DFT results

Task: estimate the r2SCAN result for tetragonal Ca5Pt4Ag [P4/mmm].
Answer: bulk modulus 67 GPa

Task: estimate the PBEsol result for CsSbSTe [R3m].
Answer: volume 32.9 Å³ per atom

Task: estimate the r²SCAN+U+rVV10 result for C4H12Cu3Mo2N2O10 [P-1].
Answer: net magnetic moment 0.00 μB per atom

Q: What does r2SCAN give for hexagonal Sc6FeAl2 [P-62m] (remark: metallic, and in good metals electrons carry most of the heat)?
A: The bulk over shear modulus is 1.84, the longitudinal sound speed is 6.01 km/s, the transverse sound speed is 3.37 km/s, the mean sound speed is 3.75 km/s, the Debye temperature is 403 K and the minimum lattice thermal conductivity is 0.92 W/(m K).

Task: estimate the rev-vdW-DF2 result for BaAu2SiSe2Te2 [C2].
Answer: hole mass (harmonic mean over directions) 0.556 m_e

Task: estimate the r²SCAN+rVV10 result for cubic Cs2LiLuCl6 [Fm-3m].
Answer: energy above hull 0.0 meV/atom, cohesive energy 4.08 eV/atom and density 4.01 g/cm³

Q: What does r2SCAN give for ZrTi2Nb [P4/mmm]?
A: The width of hyperbolic range is 0.00 eV and the mean interband ε2 from 800 to 2500 nm is 48.

Q: What does v2-sregTM give for a (001)-oriented surface of low-cristobalite BeF2 (8.3 Å thick film)?
A: The surface ionization energy is 9.51 eV.